Simulation summary

KTlHg2Cl6 (space group C2/c) | r2SCAN+rVV10 | electric field gradient (EFG) V_zz at potassium nuclei: -0.31 ×10²¹ V/m² | asymmetry parameter η of the K EFG tensor: 0.91 | magnitude of the K quadrupole coupling constant: 0.457 MHz | max. NQR freq. (K): 0.258 MHz | electric field gradient (EFG) V_zz at thallium nuclei: -4.74 ×10²¹ V/m² | asymmetry parameter η of the Tl EFG tensor: 0.56
BiI2LaO2 (space group P4mm) | PBEsol | direction-averaged hole mass m_h (harmonic mean): 0.667 m₀ | Hill shear modulus: 17.52 GPa | aggregate Young's modulus Y (VRH): 42.84 GPa | C11: 99.14 GPa | C12: 29.57 GPa
F4Gd3S2 (space group I4/mmm), -3% uniaxial strain parallel to [001] | HSE06 | volume per atom: 16 Å³/atom
SrSnVO5 (space group C2/c) | r2SCAN+U | electron effective mass for density of states calculations: 5.7 m₀ | effective density of states in the conduction band at room temperature: 3.4e+20 cm^-3 | energy distance to the next-lowest conduction band with the same spin orientation: 0.63 eV | m_h*: 6.9 m₀ | m*_DOS,h: 9.5 m₀ | effective density of states for holes at room temperature: 7.3e+20 cm^-3
Al2CaF2O8Si2Sr (space group C2), -1.5% biaxial strain parallel to (010) | PET-OMAD-S (machine-learned potential) | volume per atom: 11 Å³/atom
CaSnTe2 (space group R-3m) | r2SCAN+rVV10 | net magnetic moment μ: 0.0 Bohr magnetons per atom
Li2NbO3 (space group C2/m) | r2SCAN | stiffness coefficient c46: -18.6 GPa
C6H6LiNO4 (space group P21/c) | r2SCAN+rVV10 | lithium phonon band centre: 430 1/cm | carbon phonon band centre: 883 1/cm | oxygen phonon band centre: 446 1/cm | nitrogen phonon band centre: 853 1/cm | hydrogen phonon band centre: 1676 1/cm
AlMgPd2 (space group Fm-3m) | r2SCAN | CIE L*: 83 | colour parameter a*: 4 | CIE 1976 b* coordinate: 30 | chroma (C*_ab): 31
CoO3V (space group P-1) | r2SCAN+U | electric field gradient (EFG) V_zz at cobalt nuclei: 9.23 ×10²¹ V/m² | asymmetry parameter η of the Co EFG tensor: 0.38 | magnitude of the Co quadrupole coupling constant: 93.7 MHz | max. NQR freq. (Co): 19.8 MHz | electric field gradient (EFG) V_zz at vanadium nuclei: 4.09 ×10²¹ V/m² | asymmetry parameter η of the V EFG tensor: 0.52
B6Ba (space group Pm-3m) | HSE06 + SOC | undoped Seebeck coefficient at room temperature in the density-of-states scattering model: -378 μV/K | undoped Seebeck coefficient at 600 K in the density-of-states scattering model: -252 μV/K | undoped Seebeck coefficient at 900 K in the density-of-states scattering model: -214 μV/K
I3Rb2Tl (space group Immm), biaxially strained by +1.5% in the (001) plane, cell otherwise fixed | r2SCAN | E_strained − E_unstrained: 1.849 meV/atom | average in-plane normal stress (+ tensile, − compressive): 0.395 GPa
Ba3WN3 (space group P63/m) | r2SCAN+DMFT at 600 K, paramagnetic | effective mass enhancement from dynamical mean-field theory: 1.00 | DMFT instantaneous local magnetic moment: 1.566 Bohr magnetons | DMFT local moment m_loc on long timescales: 0.05 Bohr magnetons | paramagnetic DMFT band gap: 0.0 eV
CrIr6Ru2 (space group C2/m), +1.6% biaxial strain parallel to (001) | r2SCAN | D(E) averaged from about 0.2 eV below to about 0.2 eV above E_F: 0.895 states/eV per atom | E_strained − E_unstrained: 15.09 meV/atom | average in-plane normal stress (+ tensile, − compressive): 10.40 GPa
S7Sn3TeV (space group P3m1) | rVV10 | volume per atom: 23 Å³/atom
P4/mmm MnIr(110) on P-3m1 Mg3Sb2(0001) | r2SCAN+rVV10 with HSE06 band edges (remark: this method failed a lab check: a barrier's change between two metals on one substrate) | E_c − E_F at the interface: -0.0771 eV | E_F − E_v at the interface: 0.595 eV
La2O7Si2 (space group P21/c), valence-band holes | r2SCAN + SOC | absolute Seebeck coefficient S(T = 300 K) at doping level N = 1e+18 cm⁻³: 646 μV/K | absolute Seebeck coefficient S(T = 300 K) at doping level N = 1e+19 cm⁻³: 449 μV/K | absolute Seebeck coefficient S(T = 300 K) at doping level N = 1e+20 cm⁻³: 259 μV/K | absolute Seebeck coefficient S(T = 300 K) at doping level N = 1e+21 cm⁻³: 120 μV/K
Ag2SnSe3 (space group Fdd2) | r2SCAN+rVV10 | stiffness coefficient c11: 47.4 GPa | stiffness coefficient c12: 30.3 GPa | stiffness coefficient c13: 37.1 GPa | stiffness coefficient c22: 65.3 GPa | stiffness coefficient c23: 36.8 GPa | stiffness coefficient c33: 43.3 GPa
CaN2Zn2 (space group P-3m1) | r2SCAN shifted to the HSE06 gap | ordinary index n_o at 589 nm (E ⊥ c): 2.72 | refractive index along the c axis at 589 nm: 2.88
alpha-AlBaF5 | r2SCAN (remark: signs depend on the cell's orientation) | electronic contribution to the Pockels coefficient r52: 0.11 pm/V | electronic contribution to the Pockels coefficient r41: 0.11 pm/V | electronic contribution to the Pockels coefficient r63: 0.11 pm/V
C3Dy2Fe17 (space group R-3m) | r2SCAN | partial DOS of Dy 5d states at E_F per eV and Dy atom: 0.49 | partial DOS of Fe 3d states at E_F per eV and Fe atom: 0.41 | partial DOS of C 2p states at E_F per eV and C atom: 0.60
Ba2ZnF6 (space group Cmce) | r2SCAN | conduction-band Fröhlich electron–phonon coupling constant: 4.66 | polaron binding energy for electrons: 198 meV | polaron mass for electrons: 2.0 m₀ | average LO phonon energy: 40 meV
Fm-3m CaF2(111) on P21/c La2SiO5(010) | r2SCAN+rVV10 | interfacial work of separation: 0.673 J/m2 | shortest nearest-neighbor distance across the interface: 2.19 angstrom | potential step due to the interface dipole: -0.0400 eV
3R-AgO2Rh, v_Ag, in the growth regime where the defect forms most readily | r2SCAN with HSE06 band edges (remark: further charges may be stable) | formation energy in the -1 charge state with the Fermi level at the valence band maximum: 1.86 eV